First-principles data

- Fr3MnBr5 (I4/mcm, #140): r²SCAN + SOC μ₀M_spin 0.16 T
- Cs3B6H12Se4Br (P63mc, #186): DFT-r2SCAN mean Cs Bader volume 38.7 Å^3, mean B Bader volume 4.3 Å^3, mean H Bader volume 11.2 Å^3, mean Se Bader volume 29.4 Å^3, mean Br Bader volume 45.4 Å^3
- TaVO4 (I41md, #109): r²SCAN+U percent change in lattice parameter a per 1% change in volume 0.35, relative change in cell parameter c (%) for a relative volume change of 1% 0.30
- Mg3Pd7P4 (C2/m): DFT-r2SCAN plasma energy 3.42 eV, root mean square (RMS) electron velocity on the Fermi surface 4.03 ×10⁵ m/s, ρ·λ 18.7 ×10⁻¹⁶ Ω m², smallest principal plasma frequency 2.76 eV, maximum Drude plasma frequency 3.94 eV, ρλ product along the best axis 13.9 ×10⁻¹⁶ Ω m²